DFT results

When LaHfSbO5 (Pca21) is calculated with r²SCAN+rVV10, the atomic volume is 15 Å³/atom.
When an Al atom occupying a Sn lattice site (Al_{Sn}) in Mg2SnZnO4 (Pm, no. 6) (1 of 4 replaced) is calculated with r²SCAN, the ΔE_sub is -3.8 eV.
We ran r²SCAN+rVV10 on Ba2Pd2As (C2/m, no. 12) and found that its average interband dielectric loss factor ε″ over the 800–2500 nm band is 15.
When Ti2MnCo3 (P6_3/mmc, no. 194) is calculated with r²SCAN with spin–orbit coupling, the magnetocrystalline anisotropy energy per unit volume is 1.15 MJ/m³, the magnetocrystalline energy is 0.14 meV per magnetic atom, the anisotropy field is 4.5 T, the dimensionless magnetic hardness (κ) is 1.88, the theoretical (BH)_max is 81 kJ/m³ and the magnetic polarization J (spin only) is 0.64 T.
When In2Si2O7 (110) covered by NiSb (0001) is calculated with r²SCAN+rVV10, the shortest nearest-neighbor distance across the interface is 1.86 angstrom and the interface dipole barrier is -0.39 eV.
We ran r²SCAN on W2MoGa2 (P4/mbm) (on the lattice of Ta2MoGa2) and found that its electronic DOS in a window of about ±0.2 eV centered on the Fermi energy is 0.664 states/eV per atom.
When Mn2ZrGe4O12 (P4/nbm, no. 125) (evaluated at temperature T = 600 K) is calculated with r²SCAN+U, the lattice thermal conductivity (k_L) is 2.4 W/(m·K), the lattice thermal conductivity κ_pure of isotopically pure material is 2.4 W/(m·K), the lattice contribution to the thermal conductivity with 100 nm grains is 2.0 W/(m·K), the phonon thermal diffusivity is 0.76 mm²/s, the constant-volume volumetric heat capacity ρc_v is 3.14 MJ/(m³ K) and the anharmonic phonon line width in % of frequency (heat-capacity-weighted average) is 4.9.
When Cd2MnNpO6 (R-3, no. 148) is calculated with r²SCAN+U, the hole effective mass in the ab plane is 1.6 m₀ and the hole effective mass along c is 1.1 m₀.